At the r²SCAN shifted to the HSE06 gap level, Rb2NaCrH6 (space group Fm-3m) shows an energy at which direct absorption first reaches 10 per micrometre of 5.61 eV, an α_dir(589 nm) of 0.00 per μm and a photovoltaic efficiency limit of a 0.5 μm film from direct optical transitions of 0.0 %.
According to r²SCAN shifted to the HSE06 gap+SOC, HgThF6 (space group Fm-3m) has an energy at which direct absorption first reaches 10 per micrometre of 6.08 eV, an α_dir(589 nm) of 0.00 per μm and a photovoltaic efficiency limit of a 0.5 μm film from direct optical transitions of 0.0 %.
According to r²SCAN shifted to the HSE06 gap+SOC, Rb2PbMgCl6 (space group Fm-3m) has an energy at which direct absorption first reaches 10 per micrometre of 4.62 eV, an α_dir(589 nm) of 0.00 per μm and a photovoltaic efficiency limit of a 0.5 μm film from direct optical transitions of 0.0 %.
According to r²SCAN shifted to the HSE06 gap, KNa3Pa4O12 (space group Im-3) has an energy at which direct absorption first reaches 10 per micrometre of 5.82 eV, an α_dir(589 nm) of 0.00 per μm and a photovoltaic efficiency limit of a 0.5 μm film from direct optical transitions of 0.0 %.
According to r²SCAN shifted to the HSE06 gap, garnet-type Na3Ga3Te2O12 has an energy at which direct absorption first reaches 10 per micrometre of 5.07 eV, an α_dir(589 nm) of 0.00 per μm and a photovoltaic efficiency limit of a 0.5 μm film from direct optical transitions of 0.0 %.
At the r²SCAN+U shifted to the HSE06 gap level, NiPt3O6 (space group Cmmm) shows an energy at which direct absorption first reaches 10 per micrometre of 1.48 eV and a photovoltaic efficiency limit of a 0.5 μm film from direct optical transitions of 29.3 %.
At the r²SCAN shifted to the HSE06 gap level, Fr2NaSbF6 (space group Fm-3m) shows an energy at which direct absorption first reaches 10 per micrometre of 5.66 eV, an α_dir(589 nm) of 0.00 per μm and a photovoltaic efficiency limit of a 0.5 μm film from direct optical transitions of 0.0 %.
At the r²SCAN shifted to the HSE06 gap level, LiSr2MnH6 (space group Fm-3m) shows an energy at which direct absorption first reaches 10 per micrometre of 4.22 eV, an α_dir(589 nm) of 0.00 per μm and a photovoltaic efficiency limit of a 0.5 μm film from direct optical transitions of 1.1 %.
According to r²SCAN shifted to the HSE06 gap, K2ScPuO6 (space group Fm-3m) has an energy at which direct absorption first reaches 10 per micrometre of 2.98 eV, an α_dir(589 nm) of 0.00 per μm and a photovoltaic efficiency limit of a 0.5 μm film from direct optical transitions of 5.3 %.
According to r²SCAN shifted to the HSE06 gap, cubic KClO4 (space group F-43m) has an energy at which direct absorption first reaches 10 per micrometre of 9.10 eV, an α_dir(589 nm) of 0.00 per μm and a photovoltaic efficiency limit of a 0.5 μm film from direct optical transitions of 0.0 %.
According to r²SCAN shifted to the HSE06 gap, K4Ca(CN2)3 (space group Im-3m) has an energy at which direct absorption first reaches 10 per micrometre of 5.34 eV, an α_dir(589 nm) of 0.00 per μm and a photovoltaic efficiency limit of a 0.5 μm film from direct optical transitions of 0.0 %.
At the r²SCAN+U shifted to the HSE06 gap level, Sr2NiTeO6 (space group Fm-3m) shows an energy at which direct absorption first reaches 10 per micrometre of 4.79 eV, an α_dir(589 nm) of 0.00 per μm and a photovoltaic efficiency limit of a 0.5 μm film from direct optical transitions of 0.0 %.
At the r²SCAN+rVV10 shifted to the HSE06 gap level, C28H8F10S4 (space group P-1) shows an energy at which direct absorption first reaches 10 per micrometre of 1.97 eV and a photovoltaic efficiency limit of a 0.5 μm film from direct optical transitions of 21.9 %.
According to r²SCAN shifted to the HSE06 gap, AlNbO4 (space group F-43m) has an energy at which direct absorption first reaches 10 per micrometre of 6.59 eV, an α_dir(589 nm) of 0.00 per μm and a photovoltaic efficiency limit of a 0.5 μm film from direct optical transitions of 0.0 %.
At the r²SCAN shifted to the HSE06 gap level, K2B12H12 (space group Fm-3) shows an energy at which direct absorption first reaches 10 per micrometre of 7.77 eV, an α_dir(589 nm) of 0.00 per μm and a photovoltaic efficiency limit of a 0.5 μm film from direct optical transitions of 0.0 %.
At the r²SCAN+rVV10 shifted to the HSE06 gap level, C36H26S4 (space group P-1) shows an energy at which direct absorption first reaches 10 per micrometre of 1.41 eV and a photovoltaic efficiency limit of a 0.5 μm film from direct optical transitions of 32.7 %.